First-principles data

DFT-r2SCAN run on Ti2PtCu (space group No. 123) finished: real part of the dielectric function at 633 nm = -5.6, imaginary part of the dielectric constant at a wavelength of 633 nm = 15
PET-OMat-S (machine-learned potential) run on ScCo2Sn (space group Fm-3m), at 15 GPa finished: lowest zone-centre optic mode frequency (negative when imaginary) = 214.2 cm^-1
r²SCAN+rVV10 run on Y2Bi (space group No. 139) finished: density of states at the Fermi level with spin-orbit coupling = 0.80 per eV per atom
r²SCAN+U run on CaMnO3 (space group No. 148) (remark: without LO-TO splitting) finished: ω_max(Γ) = 669 cm^-1
DD-RSH-CAM run on Sr2BiScO6 (space group No. 14), missing O atom (V_O), site multiplicity 4, Wyckoff letter e, coordinates 0.25 0.71 0.04 (remark: further charges may be stable) finished: E(+1/+2) - E_VBM = 2.71 eV, E_CBM - E(+1/+2) = 2.30 eV, E(0/+1) - E_VBM = 2.80 eV, E_CBM - E(0/+1) = 2.21 eV
DFT-PBEsol run on Sr2AuN (space group No. 166) finished: c33 = 90.10 GPa, c44 = 29.08 GPa, Voigt-Reuss-Hill Poisson ratio ν_VRH = 0.278, longitudinal wave velocity of the polycrystalline aggregate = 3.460 km/s, vt (polycrystal) = 1.917 km/s, elastic Debye temperature θD = 222.6 K
DFT-r2SCAN run on Y2CuAl (space group No. 123) (remark: metallic, and in good metals electrons carry most of the heat) finished: K/G = 1.71, longitudinal acoustic velocity = 4.96 km/s, vt = 2.84 km/s, Debye sound velocity vD = 3.16 km/s, Debye temperature = 334 K, theoretical minimum κL = 0.75 W m⁻¹ K⁻¹
DFT-r2SCAN run on Ca2Ni3AgSb4 (space group No. 115) finished: shortest Ni–Sb bond length = 2.48 Å, shortest Ag–Sb bond length = 2.70 Å, shortest Ca–Sb bond length = 3.34 Å
r²SCAN + SOC run on ordered BaTe0.5Se0.5 (space group No. 166) finished: thermopower S (undoped, T = 900 K) = -482 uV/K
DFT-HSE06 run on Mg3MnO2(BO3)2 (space group No. 12) finished: calculated minimum direct energy gap = 2.87 eV
r²SCAN+rVV10 run on FrTlO (space group No. 12) finished: occupation n_6s per Tl atom = 1.6, VBM-referenced center of mass of the occupied Tl 6s partial DOS = -4.27 eV, occupation n_6p per Tl atom = 1.1, VBM-referenced center of mass of the occupied Tl 6p partial DOS = -2.06 eV, occupation n_2p per O atom = 5.0, VBM-referenced center of mass of the occupied O 2p partial DOS = -1.73 eV
DFT-PBEsol run on BaSn2Ge (space group I-42m) finished: formation energy from the elements = -0.46 eV per atom
rev-vdW-DF2 run on FeCl2, 2D sheet, two monolayers in the same orientation, chlorine above chlorine finished: work function φ = 5.69 eV
r²SCAN and HSE06 run on CsVP2S7 (space group No. 5) finished: highest LO frequency of the IR-active modes = 625 cm^-1
r²SCAN+rVV10 run on C15H19NO4S (space group No. 4) finished: occupation n_2p per N atom = 3.3, VBM-referenced center of mass of the occupied N 2p partial DOS = -5.00 eV, occupation n_3p per S atom = 4.0, VBM-referenced center of mass of the occupied S 3p partial DOS = -2.18 eV
r²SCAN+rVV10 run on Rb3YSc2Se6 (space group C2/m) finished: Vzz at the Y nucleus = 1.77 ×10²¹ V/m², EFG asymmetry parameter η at the Y site = 0.13, Vzz at the Sc nucleus = 0.25 ×10²¹ V/m², EFG asymmetry parameter η at the Sc site = 0.19, magnitude of e²qQ/h at the Sc site = 1.35 MHz, highest-frequency Sc NQR line = 0.287 MHz